{"compound": "CeAm2N3", "space_group": "Immm", "method": "DFT-r2SCAN", "PDOS(E_F) of cerium 5d orbitals per eV per atom of Ce": 0.23, "PDOS(E_F) of cerium 4f orbitals per eV per atom of Ce": 0.96, "PDOS(E_F) of americium 6d orbitals per eV per atom of Am": 0.19, "PDOS(E_F) of americium 5f orbitals per eV per atom of Am": 1.67, "PDOS(E_F) of nitrogen 2p orbitals per eV per atom of N": 0.12}
{"compound": "CrP3O9", "space_group": "P2_1/c", "method": "r2SCAN+U", "energy above the convex hull [meV atom⁻¹]": 0.0, "ρ [g/cm3]": 2.50}
{"compound": "Al2Zn3Pd2", "space_group": "C2/m", "method": "DFT-r2SCAN", "worst-axis resistivity scaling figure of merit ρ_0 × λ [×10⁻¹⁶ Ω m²]": 21.1}
{"compound": "Li2GeO3", "space_group": "Cmc21", "system": "Cr on Li's site", "method": "DFT-HSE06", "(+3/+2) defect level above the top of the valence band [eV]": 0.16, "(+3/+2) defect level below the bottom of the conduction band [eV]": 5.51, "(+2/+1) defect level above the top of the valence band [eV]": 2.47, "(+2/+1) defect level below the bottom of the conduction band [eV]": 3.20, "(+1/−1) defect level above the top of the valence band [eV]": 4.51, "(+1/−1) defect level below the bottom of the conduction band [eV]": 1.16}
{"compound": "RhCoZrMg", "space_group": "F-43m", "method": "DFT-r2SCAN", "⟨q_Bader⟩(Mg) [e]": 1.57, "⟨q_Bader⟩(Zr) [e]": 1.49, "⟨q_Bader⟩(Co) [e]": -1.04, "⟨q_Bader⟩(Rh) [e]": -2.02}
{"compound": "MgCu2SiSe3S", "space_group": "Cm", "method": "r2SCAN+SOC", "intrinsic Seebeck coefficient at 900 K with DOS scattering [μV K⁻¹]": -784}
{"compound": "InWOBr4", "space_group": "P-1", "method": "r2SCAN+rVV10", "ρ [g/cm3]": 5.895, "average nearest-neighbor distance [Å]": 2.446, "avg. distance from In to its 8 NNs [Å]": 3.281}
{"compound": "Co7Nb2", "space_group": "C2/m", "system": "-1.6% biaxial strain in the (100) plane", "method": "DFT-r2SCAN", "calculated E_g [eV]": 0.0}
{"compound": "Ni4YAs2", "space_group": "P4_2/mnm", "system": "(110) facet, terminated by Y2As2 over 2 Ni", "method": "DFT-r2SCAN", "electron work function [eV]": 3.3}
{"compound": "Mg2Cd14TeS15", "space_group": "P4/mmm", "method": "DFT-r2SCAN", "compression modulus [GPa]": 79}
{"compound": "As2SO6", "space_group": "P2_12_12", "method": "r2SCAN+rVV10", "m_e*[100] [m_e]": 1.6, "m_e* along c [m_e]": 1.7, "electron effective mass along b [m_e]": 2.4}
{"compound": "Y2As4O9", "space_group": "P-1", "method": "DFT-r2SCAN", "energy above the convex hull [meV atom⁻¹]": 8, "cohesive energy (E_coh) [eV atom⁻¹]": 5.25, "ρ [g/cm3]": 4.65}
{"compound": "SnTiCrO6", "space_group": "P4_2nm", "method": "r2SCAN+SOC", "magneto-crystalline anisotropy energy density K_MCA [MJ/m³]": 0.084, "MCA energy [meV per magnetic atom]": 0.050, "magnetic anisotropy field H_K [T]": 0.87, "magnetic hardness parameter √(K/(μ₀M_s²))": 1.34, "upper limit of the energy product [kJ/m³]": 12, "magnetic polarization J (spin only) [T]": 0.24}
{"compound": "Pt2Ni5", "space_group": "C2/m", "system": "(100) surface, 4.0 Å film", "method": "DFT-PBEsol", "density of states within about 0.2 eV of the Fermi energy [states/eV per atom]": 1.835, "electron spin polarization in an energy window around E_F [%]": -77.40, "maximum site-projected spin moment [Bohr magnetons]": 0.871}
{"compound": "La2Mg2Ag9In", "space_group": "C222", "method": "DFT-r2SCAN", "number of electrons in occupied 5d states per La atom": 2.5, "mean energy of the filled lanthanum 5d states measured from the Fermi level [eV]": -2.23, "number of electrons in occupied 4f states per La atom": 0.2, "mean energy of the filled lanthanum 4f states measured from the Fermi level [eV]": -2.15, "number of electrons in occupied 4d states per Ag atom": 9.8, "mean energy of the filled silver 4d states measured from the Fermi level [eV]": -5.08}
{"compound": "bilayer with Sb2Te3 on top of SiH", "method": "HSE06 with r2SCAN's spin-orbit shift", "calculated band gap E_g of SiH [eV]": 2.91, "calculated band gap E_g of Sb2Te3 [eV]": 0.718}
{"compound": "Tl2ZrSe3", "space_group": "P21/m", "method": "r2SCAN+rVV10", "stiffness coefficient c11 [GPa]": 62.6, "stiffness coefficient c12 [GPa]": 17.2, "stiffness coefficient c13 [GPa]": 29.1, "stiffness coefficient c22 [GPa]": 75.6, "stiffness coefficient c23 [GPa]": 20.8, "stiffness coefficient c33 [GPa]": 47.2}
{"compound": "BiZrSc", "space_group": "P4/nmm", "method": "DFT-r2SCAN", "r.m.s. band velocity at the Fermi level [×10⁶ m/s]": 0.34, "ħω_ln [meV]": 12, "Allen–Dynes root-mean-square phonon frequency ω_2 [meV]": 16, "λ⟨(ħω)²⟩ [meV²]": 120, "energy below which phonons contribute 50% of the EPC constant λ [meV]": 15, "maximum phonon energy [meV]": 29}
{"compound": "CaBi2", "space_group": "Cmcm", "system": "(010) surface, ending in Bi over Ca", "method": "r2SCAN+rVV10", "perpendicular relaxation of the outermost bismuth atoms away from the slab's central plane [Å]": 0.17}
{"compound": "ScRu2RhC", "space_group": "P4/mmm", "method": "DFT-r2SCAN", "PDOS(E_F) of scandium 3d orbitals per eV per atom of Sc": 0.050, "PDOS(E_F) of ruthenium 4d orbitals per eV per atom of Ru": 0.66, "PDOS(E_F) of rhodium 4d orbitals per eV per atom of Rh": 0.34, "PDOS(E_F) of carbon 2p orbitals per eV per atom of C": 0.024}
{"compound": "Sc2Ba3O5S", "space_group": "P4/mmm", "system": "at 300 K", "method": "DFT-r2SCAN", "median velocity of phonons carrying heat along the best-conducting direction [km s⁻¹]": 2.3, "median relaxation time of heat-carrying phonons along the highest-κ direction [ps]": 4.1}
{"compound": "Pt7CuAg6", "space_group": "Amm2", "method": "DFT-r2SCAN", "calculated E_g [eV]": 0.0}
{"compound": "Ni14MoTa", "space_group": "P4/mmm", "method": "DFT-r2SCAN", "EFG tensor eigenvalue V_zz for Ta [×10²¹ V/m²]": -1.73, "Ta quadrupolar asymmetry parameter η_Q": 0.00, "absolute value of the nuclear quadrupole coupling constant of tantalum [MHz]": 132, "max. NQR freq. (Ta) [MHz]": 28.3, "EFG tensor eigenvalue V_zz for Mo [×10²¹ V/m²]": 1.31, "Mo quadrupolar asymmetry parameter η_Q": 0.00}
{"compound": "Zn2AuHf", "space_group": "F-43m", "method": "DFT-r2SCAN", "cell volume per atom [Å^3/atom]": 17}